Computed values

Calculations on BO$_2$SeY [Cmc2$_1$, orthorhombic] with r2SCAN meta-GGA yield a switching barrier upper bound of 290 meV/atom, a polar well depth upper bound of 290 meV/atom, an ideal switching field upper bound of 122 MV/cm and a non-polar reference's energy above the crystal of 290 meV/atom.
With r2SCAN+U, we obtain for O$_{20}$VZr$_9$ [P1, triclinic] a switching barrier upper bound of 56.1 meV/atom.
With r2SCAN+rVV10, we obtain for LiAsF$_6$·3H$_2$O [P6$_3$mc, hexagonal] a switching barrier upper bound of 408 meV/atom, an ideal switching field upper bound of 195 MV/cm and a non-polar reference's energy above the crystal of 408 meV/atom.